{"compound": "monoclinic Li₂FeCrO₄", "space_group": "P2/c, no. 13", "method": "DFT (PBE)", "formation energy [eV per atom]": -1.82}
{"compound": "tetragonal Ti₂Rh₅Cu₂Al₅", "space_group": "P4mm, no. 99", "method": "SevenNet-0 (machine-learned potential)", "formation energy [eV per atom]": -0.82}
{"compound": "orthorhombic Cs₂PdSb₂", "space_group": "Cmcm, no. 63", "method": "DFT (PBE)", "formation energy [eV per atom]": -0.51}
{"compound": "Rb(AsF3)(BF4)", "space_group": "P-1", "method": "DFT (r2SCAN)", "formation energy [eV per atom]": -2.85}
{"compound": "orthorhombic CsFePO₄", "space_group": "Pnma, no. 62", "method": "DFT (r2SCAN)", "formation energy [eV per atom]": -2.17}
{"compound": "K3Sb", "space_group": "P63/mmc", "method": "r2SCAN+rVV10", "formation energy [eV per atom]": -0.55, "measured": "formation enthalpy -45 kcal/mol (Na3Bi type, 298 K)"}
{"compound": "spinel Er₂MgSe₄", "method": "r2SCAN+rVV10", "formation energy [eV per atom]": -1.98}
{"compound": "rhombohedral Ni₃SnBiS₂", "space_group": "R-3m, no. 166", "method": "DFT (r2SCAN)", "formation energy [eV per atom]": -0.32}
{"compound": "monoclinic BaHfTe₄", "space_group": "C2/m, no. 12", "method": "r2SCAN+rVV10", "formation energy [eV per atom]": -1.05}
{"compound": "orthorhombic ZrSnSe₄", "space_group": "Cmc2₁, no. 36", "method": "r2SCAN+rVV10", "formation energy [eV per atom]": -0.96}
{"compound": "NdCuO2", "space_group": "R-3m", "method": "DFT (r2SCAN)", "formation energy [eV per atom]": -2.45}
{"compound": "cubic HfOsBe₂", "space_group": "Fm-3m, no. 225", "method": "DFT (r2SCAN)", "formation energy [eV per atom]": -0.25}